Calculated properties

Formula, Symmetry, Method, Result
monoclinic Rb₂HgFeBr₆, "C2/m, no. 12", r²SCAN+U+rVV10, m*_DOS (electrons) 0.40 m₀; electron effective density of states (Nc) at 300 K 6.3e+18 cm^-3; energy offset of the next same-spin conduction band 1.04 eV; hole eff. mass 1.1 m₀; valence band DOS mass 2.2 m₀; VB effective density of states at 300 K 8.3e+19 cm^-3
orthorhombic RbAuThS₃, "Cmcm, no. 63", r²SCAN+rVV10, m*_DOS (electrons) 0.46 m₀; electron effective density of states (Nc) at 300 K 7.9e+18 cm^-3; energy separation to the next conduction band 0.06 eV; hole eff. mass 1.3 m₀; valence band DOS mass 3.0 m₀; VB effective density of states at 300 K 1.3e+20 cm^-3
monoclinic KFe₄HC₁₃O₁₃, "Cc, no. 9", r²SCAN+rVV10, m*_DOS (electrons) 18 m₀; electron effective density of states (Nc) at 300 K 1.9e+21 cm^-3; energy separation to the next conduction band 0.00 eV; valence band DOS mass 24 m₀; VB effective density of states at 300 K 3e+21 cm^-3; energy separation ΔE to the next valence band 0.00 eV
AuIn2S3Cl, R-3m, r²SCAN, m*_DOS (electrons) 0.13 m₀; electron effective density of states (Nc) at 300 K 1.2e+18 cm^-3; energy separation to the next conduction band 0.70 eV; hole eff. mass 1.2 m₀; valence band DOS mass 9.0 m₀; VB effective density of states at 300 K 6.8e+20 cm^-3
orthorhombic Cu₈SiSe₆, -, r²SCAN, m*_DOS (electrons) 0.17 m₀; electron effective density of states (Nc) at 300 K 1.8e+18 cm^-3; energy separation to the next conduction band 0.75 eV; hole eff. mass 1.0 m₀; valence band DOS mass 1.5 m₀; VB effective density of states at 300 K 4.7e+19 cm^-3
CaCF, C2/m, r²SCAN, m*_DOS (electrons) 0.76 m₀; electron effective density of states (Nc) at 300 K 1.7e+19 cm^-3; energy separation to the next conduction band 1.76 eV; hole eff. mass 2.8 m₀; valence band DOS mass 6.5 m₀; VB effective density of states at 300 K 4.1e+20 cm^-3
C21H21ClO3Sn, R3, r²SCAN+rVV10, m*_DOS (electrons) 1.4 m₀; electron effective density of states (Nc) at 300 K 4e+19 cm^-3; energy separation to the next conduction band 0.45 eV; hole eff. mass 29 m₀; valence band DOS mass 16 m₀; VB effective density of states at 300 K 1.7e+21 cm^-3
monoclinic K₂PtF₈, "C2/m, no. 12", r²SCAN, m*_DOS (electrons) 29 m₀; electron effective density of states (Nc) at 300 K 3.8e+21 cm^-3; energy offset of the next same-spin conduction band 2.01 eV; hole eff. mass 48 m₀; valence band DOS mass 21 m₀; VB effective density of states at 300 K 2.5e+21 cm^-3
rhombohedral Tl₂MnSnCl₆, "R3̄, no. 148", r²SCAN+U+rVV10, m*_DOS (electrons) 0.76 m₀; electron effective density of states (Nc) at 300 K 1.7e+19 cm^-3; energy offset of the next same-spin conduction band 0.38 eV; hole eff. mass 1.5 m₀; valence band DOS mass 2.4 m₀; VB effective density of states at 300 K 9.2e+19 cm^-3
triclinic Sr₂AtO₆H, "P1, no. 1", r²SCAN, m*_DOS (electrons) 0.81 m₀; electron effective density of states (Nc) at 300 K 1.8e+19 cm^-3; energy separation to the next conduction band 4.32 eV; hole eff. mass 7.5 m₀; valence band DOS mass 10 m₀; VB effective density of states at 300 K 7.9e+20 cm^-3
trigonal C₆H₆IN, "P3₂, no. 145", r²SCAN+rVV10, m*_DOS (electrons) 5.2 m₀; electron effective density of states (Nc) at 300 K 3e+20 cm^-3; energy separation to the next conduction band 0.00 eV; hole eff. mass 3.9 m₀; valence band DOS mass 7.6 m₀; VB effective density of states at 300 K 5.3e+20 cm^-3
orthorhombic PbCdNiO₄, "Imma, no. 74", r²SCAN+U, m*_DOS (electrons) 0.24 m₀; electron effective density of states (Nc) at 300 K 3e+18 cm^-3; energy offset of the next same-spin conduction band 2.17 eV; hole eff. mass 2.2 m₀; valence band DOS mass 5.5 m₀; VB effective density of states at 300 K 3.2e+20 cm^-3
CsSnVBr6, P312, r²SCAN+U+rVV10, m*_DOS (electrons) 12 m₀; electron effective density of states (Nc) at 300 K 1.1e+21 cm^-3; energy offset of the next same-spin conduction band 2.30 eV; hole eff. mass 11 m₀; valence band DOS mass 15 m₀; VB effective density of states at 300 K 1.4e+21 cm^-3
Ag3SbS4, I-42m, r²SCAN, m*_DOS (electrons) 0.12 m₀; electron effective density of states (Nc) at 300 K 1.1e+18 cm^-3; energy separation to the next conduction band 2.12 eV; hole eff. mass 0.90 m₀; valence band DOS mass 2.4 m₀; VB effective density of states at 300 K 9.1e+19 cm^-3
CaAl4Si2O10(OH)2, Cc, r²SCAN, m*_DOS (electrons) 0.44 m₀; electron effective density of states (Nc) at 300 K 7.4e+18 cm^-3; energy separation to the next conduction band 0.34 eV; hole eff. mass 17 m₀; valence band DOS mass 15 m₀; VB effective density of states at 300 K 1.5e+21 cm^-3
Rb2HgPo, Fm-3m, r²SCAN+rVV10, m*_DOS (electrons) 1.2 m₀; electron effective density of states (Nc) at 300 K 3.4e+19 cm^-3; energy separation to the next conduction band 0.49 eV; hole eff. mass 0.90 m₀; valence band DOS mass 3.7 m₀; VB effective density of states at 300 K 1.8e+20 cm^-3
triclinic CsCdFe₂Cl₈, "P1̄, no. 2", r²SCAN+U+rVV10, m*_DOS (electrons) 11 m₀; electron effective density of states (Nc) at 300 K 9.6e+20 cm^-3; energy offset of the next same-spin conduction band 0.00 eV; energy offset to the CBM of the other spin channel 2.27 eV; hole eff. mass 20 m₀; valence band DOS mass 6.9 m₀
monoclinic BaMo₃(BO₃)₄, "C2, no. 5", r²SCAN+U, m*_DOS (electrons) 4.5 m₀; electron effective density of states (Nc) at 300 K 2.4e+20 cm^-3; energy offset of the next same-spin conduction band 1.14 eV; hole eff. mass 27 m₀; valence band DOS mass 17 m₀; VB effective density of states at 300 K 1.8e+21 cm^-3
CsCdCrCl6, P312, r²SCAN+U+rVV10, m*_DOS (electrons) 16 m₀; electron effective density of states (Nc) at 300 K 1.5e+21 cm^-3; energy offset of the next same-spin conduction band 0.00 eV; hole eff. mass 17 m₀; valence band DOS mass 15 m₀; VB effective density of states at 300 K 1.5e+21 cm^-3
triclinic LaAg(SO₄)₂, "P1̄, no. 2", r²SCAN, m*_DOS (electrons) 48 m₀; electron effective density of states (Nc) at 300 K 8.4e+21 cm^-3; energy separation to the next conduction band 0.00 eV; hole eff. mass 19 m₀; valence band DOS mass 16 m₀; VB effective density of states at 300 K 1.6e+21 cm^-3
rhombohedral Sr₃InCrO₆, "R3̄c, no. 167", r²SCAN+U, m*_DOS (electrons) 0.44 m₀; electron effective density of states (Nc) at 300 K 7.4e+18 cm^-3; energy offset of the next same-spin conduction band 1.17 eV; hole eff. mass 17 m₀; valence band DOS mass 23 m₀; VB effective density of states at 300 K 2.7e+21 cm^-3
rhombohedral CsIn(CO₃)₂, "R3̄, no. 148", r²SCAN, m*_DOS (electrons) 1.2 m₀; electron effective density of states (Nc) at 300 K 3.4e+19 cm^-3; energy separation to the next conduction band 1.02 eV; hole eff. mass 6.7 m₀; valence band DOS mass 15 m₀; VB effective density of states at 300 K 1.5e+21 cm^-3
C7H7NS4W, P-1, r²SCAN+rVV10, m*_DOS (electrons) 5.0 m₀; electron effective density of states (Nc) at 300 K 2.8e+20 cm^-3; energy separation to the next conduction band 0.75 eV; hole eff. mass 7.5 m₀; valence band DOS mass 6.0 m₀; VB effective density of states at 300 K 3.7e+20 cm^-3
SrBi2S4, Pnma, r²SCAN+rVV10, m*_DOS (electrons) 1.4 m₀; electron effective density of states (Nc) at 300 K 4.2e+19 cm^-3; energy separation to the next conduction band 0.00 eV; hole eff. mass 1.4 m₀; valence band DOS mass 2.9 m₀; VB effective density of states at 300 K 1.3e+20 cm^-3